Compound & Space group & System & Functional & Remark & Result \\
\hline
HfO2 & Pca21 & Sc on Hf's site & HSE06 & the host may rearrange around Sc_Hf(+1) & defect magnetic moment μ in the q = +1 state 2 Bohr magnetons \\
diamond (C) & - & P–Mg complex (P_C–Mg_C) & HSE06 & - & defect magnetic moment μ in the q = +1 state 0 Bohr magnetons; defect magnetic moment μ in the q = 0 state 1 Bohr magnetons; defect magnetic moment μ in the q = -1 state 0 Bohr magnetons \\
diamond cubic Si & Fd-3m & Ag on Si's site next to interstitial H & HSE06 & another spin is within 0.1 eV & defect magnetic moment μ in the q = 0 state 2 Bohr magnetons \\
baddeleyite (ZrO2) & - & Mg–Ca complex (Mg_Zr–Ca_Zr) & HSE06 & the host may rearrange around Ca_Zr–Mg_Zr(-2) & defect magnetic moment μ in the q = -2 state 0 Bohr magnetons \\
GaN & - & vacancy–Ca complex (V_Ga–Ca_Ga) & HSE06 & Ca_Ga–v_Ga(+2) can rearrange into a lower defect; the host may rearrange around Ca_Ga–v_Ga(+2); Ca_Ga–v_Ga can rearrange into a lower defect & defect magnetic moment μ in the q = +2 state 2 Bohr magnetons \\
alpha-Al2O3 & R-3c & Mg–Ga complex (Mg_Al–Ga_Al) & HSE06 & some electrons of Ga_Al–Mg_Al(-3) may be the host's own & defect magnetic moment μ in the q = -3 state 0 Bohr magnetons \\